| formula | space group | theory | result |
|---|---|---|---|
| Be2Ge2P3Bi | C2 | PET-MAD-S 1.6 (machine-learned potential) | cell volume (Z = 2) 315.9 Å³ |
| NbMoSn2 | P-3m1 | DFT (r2SCAN) | cell volume (Z = 20) 2046 Å³; volume per atom 25.58 Å³ |
| molybdenum diarsenide | C2/m | DFT (r2SCAN) | cell volume (Z = 4) 203.7 Å³ |
| ZnNb2Se6 | P4_2/mnm | DFT (PBE) | cell volume 429.9 Å³; number of atoms in the cell 18; volume per atom 23.88 Å³ |
| YSc2Sb | P42/n | r²SCAN+rVV10 | cell volume 827.2 Å³; number of formula units Z 8 |
| TmNi2Si2 | I4/mmm | MACE-MPA-0 (machine-learned potential) | cell volume 148.2 Å³; number of formula units Z 2 |
| MgZr2In | I4/mmm | DFT (r2SCAN) | cell volume 174.9 Å³; number of atoms in the cell 8 |
| TiHfTaNbO8 | P-1 | SevenNet-0 (machine-learned potential) | cell volume (12 atoms) 144.6 Å³; volume per atom 12.05 Å³ |
| RbCdInBr6 | P312 | hybrid DFT (HSE06) | cell volume 338.5 Å³; number of formula units Z 1 |
| CsRbSn2I6 | P4/mmm | PET-OMat-S (machine-learned potential) | cell volume 496.9 Å³; number of formula units Z 1; volume per atom 49.69 Å³ |
| Sc3AlN4 | Cmmm | DFT (PBE) | cell volume 173.3 Å³; number of formula units Z 2; volume per atom 10.83 Å³ |
| YPd2In | Fm-3m | DFT (PBEsol) | cell volume 299.6 Å³; number of atoms in the cell 16; volume per atom 18.73 Å³ |
| yttrium nitride | P6_3/mmc | DFT (PBEsol) | cell volume 67.06 Å³; number of formula units Z 2 |
| ordered ZnS0.5Se0.5 | R3m | DFT (PBE) | cell volume (hexagonal axes) 263.7 Å³; number of atoms in the cell 12 |
| SrBi2O4 | P4_2/mbc | r²SCAN+rVV10 | cell volume (28 atoms) 598.9 Å³ |
| Na2SCl4IBr | I4 | DFT (PBEsol) | cell volume 503.1 Å³; number of atoms in the cell 18 |
| Pb6S3SeTe2 | C2/m | DFT (PBE) | cell volume 725.0 Å³; number of formula units Z 2 |
| L12 VPd3 | - | DFT (r2SCAN) | cell volume 58.28 Å³; number of formula units Z 1; volume per atom 14.57 Å³ |
| SrMgYWO6 | Cm | vdW-DF-C09 | cell volume 257.1 Å³; number of formula units Z 2 |
| H4ZnO2Br2 | C2/m | SevenNet-0 (machine-learned potential) | cell volume 284.8 Å³; number of atoms in the cell 18; volume per atom 15.82 Å³ |
| Ga3InN4 | I4/mmm | PET-OMAD-S (machine-learned potential) | cell volume 165.0 Å³; number of formula units Z 2 |
| La8SnPb5 | I-4 | MACE-MPA-0 (machine-learned potential) | cell volume (28 atoms) 964.1 Å³; volume per atom 34.43 Å³ |
| K3TiMn2Sb3Te | Cm | r²SCAN+rVV10 | cell volume (Z = 2) 691.0 Å³; volume per atom 34.55 Å³ |
| TaAs | I41md | DFT (PBEsol) | cell volume 136.7 Å³; number of formula units Z 4; volume per atom 17.08 Å³ |